Computed values

Compound & Space group & Functional & Result \\
\hline
rhombohedral LaTi4Se8 & R-3m & r2SCAN, quasi-harmonic to first order, at constant pressure, with the electrons' part, if any & constant-pressure heat capacity Cp at 300 K computed with the r2SCAN functional 318 J/(mol K) \\
MnBr2Cl & Pnna & r2SCAN+U+rVV10 & convex hull distance ΔE_hull 111 meV per atom; density of states at the Fermi level 0.39 per eV per atom; γ_band 3.64 mJ/(mol K²); ρ 4.08 g/cm3 \\
tetragonal SrAuAl & P4/nmm & r²SCAN & convex hull distance ΔE_hull 18 meV per atom; E_coh 3.60 eV per atom; density of states at the Fermi level 0.52 per eV per atom; γ_band 3.69 mJ/(mol K²); ρ 6.99 g/cm3; E_form (SOC) -0.692 eV per atom \\
orthorhombic Zr3InS & Cmcm & r²SCAN & convex hull distance ΔE_hull 8 meV per atom; E_coh 5.44 eV per atom; density of states at the Fermi level 0.58 per eV per atom; γ_band 6.85 mJ/(mol K²); ρ 6.61 g/cm3 \\